Calculated properties

* WS2 on PbI2: r2SCAN+rVV10 with HSE06 band edges (remark: this method failed a lab check: barrier for holes) valence-band offset (bottom layer minus the top layer) -0.942 eV
* bilayer with lanthanum oxybromide on top of tungsten diselenide: r2SCAN+rVV10 with HSE06 band edges (remark: this method failed a lab check: barrier for holes) valence-band offset (bottom layer minus the top layer) 2.69 eV
* Bi2Se3 on SiH: r2SCAN+rVV10 with HSE06 band edges (remark: this method failed a lab check: barrier for holes) valence-band offset (bottom layer minus the top layer) 0.768 eV
* bilayer with bismuth oxybromide on top of molybdenum ditelluride: r2SCAN+rVV10 with HSE06 band edges (remark: this method failed a lab check: barrier for holes) valence-band offset (bottom layer minus the top layer) 2.841 eV